DFT-PBEsol gives Ga2Sb4N3P3 (space group P3m1) a unit cell volume of 237.5 Å³, a number of atoms in the cell of 12 and a volume per atom of 19.79 Å³.
rev-vdW-DF2 predicts that rhombohedral trinickel disulphide has a unit cell volume (hexagonal axes, 15 atoms) of 199.0 Å³ and a volume per atom of 13.27 Å³.
r2SCAN+rVV10 predicts that CdAl2SnAs4 (space group I-4) has a unit cell volume (16 atoms) of 401.3 Å³.
PET-OMat-S (machine-learned potential) predicts that Ti2FeAl3 (space group R-3m) has a unit cell volume (hexagonal axes) of 271.1 Å³ and a number of formula units Z of 3.
PET-OMat-S (machine-learned potential) gives ordered AgGa0.5In0.5Te2 (space group I-4) a unit cell volume (16 atoms) of 534.0 Å³.
r2SCAN+rVV10 predicts that Mg(BF4)F (space group C2/c) has a unit cell volume (Z = 4) of 314.7 Å³.
optB88-vdW predicts that PdSe2 (space group P21/c) has a unit cell volume of 134.5 Å³ and a number of atoms in the cell of 6.
rev-vdW-DF2 predicts that gallium chloride (space group R-3c) has a unit cell volume (hexagonal axes, 24 atoms) of 508.6 Å³ and a volume per atom of 21.19 Å³.